According to GGA-PBEsol, BaLaPd2P2 in #164 has an electrical resistivity at 300 K of 23.9 micro-ohm cm.

According to r²SCAN, TbAgSn in P63mc has an electrical resistivity at 300 K of 32.0 micro-ohm cm.

According to r²SCAN, AgAl5 in #12 (in the NiAl5 lattice) has an electrical resistivity at 300 K of 4.5 micro-ohm cm.

According to r²SCAN, Cu3TiSe4 in P-43m has an electrical resistivity at 300 K of 147.5 micro-ohm cm.

At the r²SCAN level, V2MoRh in #225 shows an electrical resistivity at 300 K of 53.2 micro-ohm cm.

At the r²SCAN level, Zr3C2N in #164 shows an electrical resistivity at 300 K of 12.0 micro-ohm cm.

At the r²SCAN level, Mg3Zr9C2N10 in #164 shows an electrical resistivity at 300 K of 19.2 micro-ohm cm.

According to r²SCAN, YPd3S4 in #223 has an electrical resistivity at 300 K of 97.0 micro-ohm cm.

At the r²SCAN level, Y3Pd4 in #148 shows an electrical resistivity at 300 K of 33.9 micro-ohm cm.

According to GGA-PBEsol, Cu3Si in #194 has an electrical resistivity at 300 K of 6.1 micro-ohm cm. In the lab, Cu3Si (phase not stated) shows a resistivity of 53 μΩ cm (film, 293 K).

According to r²SCAN, CaPdZn in #74 has an electrical resistivity at 300 K of 18.6 micro-ohm cm.

According to r²SCAN, NiCu2Zn in #123 has an electrical resistivity at 300 K of 4.0 micro-ohm cm.

According to GGA-PBEsol, PtCu2Al in #10 has an electrical resistivity at 300 K of 8.7 micro-ohm cm.

At the GGA-PBEsol level, SrPt4In in F-43m shows an electrical resistivity at 300 K of 29.7 micro-ohm cm.

At the GGA-PBEsol level, TaNb3 in #129 shows an electrical resistivity at 300 K of 18.8 micro-ohm cm.

At the r²SCAN level, TaCuPtPd in I-4m2 shows an electrical resistivity at 300 K of 66.5 micro-ohm cm.

According to r²SCAN, MgTa3Ru4 in #139 has an electrical resistivity at 300 K of 47.0 micro-ohm cm.

At the r²SCAN level, CeRh3 in #221 shows an electrical resistivity at 300 K of 13.0 micro-ohm cm.

According to r²SCAN, TiTaW2Mo4 in R-3m has an electrical resistivity at 300 K of 5.5 micro-ohm cm.

At the r²SCAN level, Sr2Al3Ge in R-3m shows an electrical resistivity at 300 K of 30.5 micro-ohm cm.

According to GGA-PBEsol, LaPtIrGe2 in I-4m2 has an electrical resistivity at 300 K of 40.9 micro-ohm cm.

According to r²SCAN, Ta4W2Ti3 in #164 (in the Ta4W2Mo3 lattice) has an electrical resistivity at 300 K of 43.2 micro-ohm cm.

At the r²SCAN level, HfTa2 in P63/mmc shows an electrical resistivity at 300 K of 130.0 micro-ohm cm.

At the GGA-PBEsol level, Ba2SrCa in Cmm2 (remark: doubtful) shows an electrical resistivity at 300 K of 55.2 micro-ohm cm.